First-principles data

HgVLu (Fmm2, no. 42) by MACE-MPA-0 (machine-learned potential) → volume of the unit cell 252.4 Å³, number of atoms in the cell 12
tetragonal MoZnSr2O6 by r2SCAN → volume of the unit cell 248.2 Å³, number of formula units Z 2, volume per atom 12.41 Å³
AgSr2O2Br (R-3m, no. 166) by PET-MAD-S 1.6 (machine-learned potential) → volume of the unit cell (hexagonal axes) 417.3 Å³, number of atoms in the cell 18, volume per atom 23.18 Å³
BiOsNb (F-43m, no. 216) by HSE06 → volume of the unit cell 247.4 Å³, number of atoms in the cell 12, volume per atom 20.62 Å³
NbSBr2 (C2, no. 5) by HSE06+D3 → volume of the unit cell (Z = 4) 431.2 Å³
wurtzite InN (P63mc) by PET-OMAD-S (machine-learned potential) → volume of the unit cell (Z = 2) 62.12 Å³
Ni3W (P4/mmm, no. 123) by MACE-MPA-0 (machine-learned potential) → volume of the unit cell 48.82 Å³, number of formula units Z 1
Li3BrICl (Cc) by PBEsol → volume of the unit cell 602.5 Å³, number of atoms in the cell 24
Li2KCsTe2 (P-3m1, no. 164) by PBEsol → volume of the unit cell 193.1 Å³, number of atoms in the cell 6
GaNbZrC (P3m1, no. 156) by r2SCAN → volume of the unit cell 249.1 Å³, number of formula units Z 4, volume per atom 15.57 Å³
Ba2NiSeO6 (R-3m) by r2SCAN+U → volume of the unit cell (hexagonal axes) 797.4 Å³, number of formula units Z 6, volume per atom 13.29 Å³
PdNb (P4/mmm, no. 123) by r2SCAN → volume of the unit cell 32.18 Å³, number of atoms in the cell 2